DFT results

formula  symmetry  case  method  remark  result
DyZn2  Imma  (101) surface, ending in 2 Zn over Dy  DFT-r2SCAN  -  work function 4.5 eV
amorphous Si0.65Ba0.23Ca0.12Ox  -  -  DFT-r2SCAN  a learned potential made the glass  total dielectric constant (electronic + ionic) 8.15
Nd2GeBr2  P-3m1, No. 164  -  Boltzmann equation in r2SCAN+rVV10  -  fraction of the phonon thermal conductivity carried by interband tunneling at 300 K (r2SCAN BTE) 1.14 %; r2SCAN Boltzmann-transport lattice thermal conductivity anisotropy (highest/lowest direction) at 300 K 7.39; minimum over directions of the lattice thermal conductivity κ_l at 300 K from r2SCAN Boltzmann transport 1.00 W/(m·K); r2SCAN BTE mode-averaged phonon linewidth normalized by frequency at 300 K 0.85 %; average κ_lat (r2SCAN+vdW, 300 K) 5.24 W/(m·K)
Au4Ge  I4/m, No. 87  on the lattice of Au4Sn  BEEF-vdW  -  density of electronic states g(E) within roughly 0.2 eV on either side of the Fermi level 0.423 states/eV per atom
In2Pd  Fm-3m, No. 225  -  DFT-PBEsol  -  mean atomic volume 21 Å3/atom
Zn8O2(BO3)3(OH)3  R32  -  r2SCAN with spin–orbit coupling  -  spin splitting ΔE_VB 3 meV; spin splitting of the conduction band 0.00 meV
Ra2P  R-3m, No. 166  -  r2SCAN+D4  -  density ρ 4.89 g/cc; energy above the convex hull of competing phases 9 meV per atom; DOS at E_F 0.46 per eV per atom
PtNi3Ta4B4(001) slab  Pm, No. 6  no spin  DFT-r2SCAN  -  surface energy σ 3.0 J/m2
RuSrSi3  I4mm, No. 107  -  DFT-r2SCAN  -  hyperbolic bandwidth 0.00 eV; average interband ε₂ between 800 and 2500 nm 49
CdSc2Si2  P4/mbm, No. 127  -  DFT-r2SCAN  -  ρ(300 K) 28 μΩ-cm
2H-MoS2  P63/mmc  F on S's site next to O on S's site  DFT-HSE06  -  E_b for F(S) (q = +1) + O(S) (q = 0) → (F(S)–O(S)) (q = +1) (positive means attraction) 0.31 eV; E_b for F(S) (q = 0) + O(S) (q = 0) → (F(S)–O(S)) (q = 0) (positive means attraction) 0.32 eV; E_b for F(S) (q = -1) + O(S) (q = 0) → (F(S)–O(S)) (q = -1) (positive means attraction) 0.28 eV
SnSr4Se5(110) slab  I4, No. 79  outermost layer SrSe, subsurface SrSe, SrSe and SrSe, from the bulk band edges  DFT-HSE06  -  surface electron affinity χ 1.8 eV
Au2BaSiSe4(001) slab  I222, No. 23  4.1 Å film  DFT-r2SCAN  -  calculated lowest direct bandgap 2.382 eV
amorphous Ge–Te–Se (48 at.% Ge, 34 at.% Te and 18 at.% Se)  -  -  r2SCAN with HSE06's shift  a learned potential made the glass; this method failed a lab check: Tauc gap, between like materials  calculated optical band gap (Tauc) 0.492 eV
Ti5NbAl6  Immm  -  DFT-r2SCAN  -  number of electrons in occupied 3d states per Ti atom 3.0; mean energy of the filled titanium 3d states measured from the Fermi level -1.41 eV; number of electrons in occupied 4d states per Nb atom 4.5; mean energy of the filled niobium 4d states measured from the Fermi level -2.01 eV; number of electrons in occupied 3p states per Al atom 2.4; mean energy of the filled aluminum 3p states measured from the Fermi level -3.05 eV
TcTlKCl6  P-31c, No. 163  -  r2SCAN+rVV10  -  distance to the convex hull 91 meV per atom; cohesive energy (E_coh) 3.36 eV per atom; density ρ 3.43 g/cc; SOC-corrected formation energy -1.362 eV per atom
L21 InAu2Yb  -  -  DFT-r2SCAN  -  plasma frequency ω_p 5.58 eV; root-mean-square Fermi velocity 6.20 ×10⁵ m/s; figure of merit ρ_0λ 10.2 ×10⁻¹⁶ Ω m²
L11 CuPt  -  -  MEAM (force field)  -  mean atomic volume 14 Å3/atom
BaSr2In3  P4/mmm  -  DFT-r2SCAN  -  Fermi-level density of states 0.60 per eV per atom
YLaSe3  Pnma, No. 62  -  r2SCAN+rVV10  -  La-projected ⟨ω_ph⟩ 112 cm⁻¹; Y-projected ⟨ω_ph⟩ 134 cm⁻¹; Se-projected ⟨ω_ph⟩ 136 cm⁻¹
ZnCu2GeTe2S2(01-1) slab  P1, No. 1  -  r2SCAN+rVV10  -  surface energy σ 0.6 J/m2
TlLi2AsCl6  R-3, No. 148  -  GW (G0W0 from HSE06)  -  calculated lowest direct bandgap 4.939 eV
Ta3GeB  Cmcm, No. 63  -  DFT-r2SCAN  -  Ta-5d N(E_F) per eV per Ta atom 0.36; Ge-4s N(E_F) per eV per Ge atom 0.003; Ge-4p N(E_F) per eV per Ge atom 0.060; B-2p N(E_F) per eV per B atom 0.076
amorphous Ga–Ge–Te–S (14 at.% Ga, 40 at.% Ge, 23 at.% Te and 23 at.% S)  -  -  DFT-HSE06  a learned potential made the glass  calculated bandgap without tail states 1.596 eV
In5NP4  R3m, No. 160  -  HISS  -  calculated E_g 0.3 eV
ZnIr2Sc4  R-3m, No. 166  -  DFT-r2SCAN  -  average atomic basin volume of scandium from Bader analysis 11.5 Å3; average atomic basin volume of iridium from Bader analysis 34.3 Å3; average atomic basin volume of zinc from Bader analysis 18.2 Å3
AgSO4  P-1  -  DFT-r2SCAN  -  hole effective mass at 32° from the normal to the ab plane 1.3 m₀; effective mass of holes at 39° to the a-axis 5.5 m₀; valence-band hole effective mass at an angle of 35° to the reciprocal axis a* 18 m₀
ZnMg3Se4  P-43m, No. 215  selenium self-interstitial  r2SCAN+rVV10 with HSE06 band edges  -  (2+/+) double donor level above the valence band 0.06 eV; (2+/+) double donor level below the conduction band 3.18 eV; (+/0) donor level above the valence band 0.47 eV; (+/0) donor level below the conduction band 2.78 eV; (0/2-) transition level above the valence band 2.60 eV; (0/2-) transition level below the conduction band 0.65 eV
TiAg3LiSe2S2  Cmm2, No. 35  -  r2SCAN+D3(BJ)-ATM  -  mean atomic volume 24 Å3/atom
tetragonal Ba2PbO4(001)/rhombohedral KPrS2(10-14) junction  -  -  r2SCAN+rVV10  -  ideal work of separation (W_sep) 1.21 J/m2; shortest interfacial contact distance 2.39 Å; potential step due to the interface dipole -1.85 eV
K2Pb(OH)6  R-3  at 300 K  DFT-r2SCAN  -  frequency at which the normalised accumulated lattice thermal conductivity reaches 50% 44 cm⁻¹; frequency at which the normalised accumulated lattice thermal conductivity reaches 90% 173 cm⁻¹
Sn4Cu4La3  Immm, No. 71  -  DFT-r2SCAN  -  calculated E_g 0.0 eV